First-principles data

r2SCAN gives TaV2AuN [#123] a plasma frequency of 3.14 eV, a Fermi velocity v_F (rms) of 3.13 ×10⁵ m/s, a figure of merit ρ_0λ of 16.7 ×10⁻¹⁶ Ω m², a minimum plasma frequency of 2.73 eV, a maximum plasma frequency of 3.33 eV and a product of resistivity and electron mean free path along the most favourable axis of 15.1 ×10⁻¹⁶ Ω m².
r2SCAN predicts that SrAg5Ga7 [#44] has a plasma frequency of 4.62 eV, a Fermi velocity v_F (rms) of 7.79 ×10⁵ m/s, a figure of merit ρ_0λ of 18.7 ×10⁻¹⁶ Ω m², a minimum plasma frequency of 4.31 eV, a maximum plasma frequency of 4.90 eV and a product of resistivity and electron mean free path along the most favourable axis of 17.3 ×10⁻¹⁶ Ω m².